First-principles data

formula; space group; method; calculated band gap by G0W0, before the exciton [eV]
Y7As3Se6; #12; G0W0 from r2SCAN, before the exciton; 0.94